Simulation summary

formula	space group	theory	plasma frequency [eV]	rms Fermi velocity [×10⁵ m/s]	resistivity times mean free path [×10⁻¹⁶ Ω m²]	lowest plasma frequency [eV]	highest plasma frequency [eV]	resistivity times mean free path along best axis [×10⁻¹⁶ Ω m²]
Y$_6$GeSi$_2$S$_3$	C2/m	DFT (r2SCAN)	2.35	5.17	48.7	2.02	2.58	40.8
GaRuCa$_2$N	P4/mmm	DFT (r2SCAN)	4.65	7.69	17.7	4.22	4.85	16.4
CrTa$_2$Ti	P4/mmm	DFT (r2SCAN)	5.76	3.99	6.25	4.17	6.40	4.92
Ir$_2$CoLa$_6$	P2$_1$/c	DFT (r2SCAN)	2.01	2.07	27.5	1.94	2.06	26.1
SnAu$_3$Ba	I4mm	DFT (r2SCAN)	3.72	5.49	21.6	3.40	3.87	20.2
Al$_3$Ir$_2$NiY$_3$	P$\bar{6}$2m	DFT (r2SCAN)	3.21	3.48	18.7	2.65	4.10	9.97
Pd8GaTe2	C2/m	DFT (r2SCAN)	3.65	4.81	18.8	3.18	3.87	17.0
Zn$_5$IrTi$_6$	Cmmm	DFT (r2SCAN)	2.14	2.16	24.5	1.92	2.47	19.3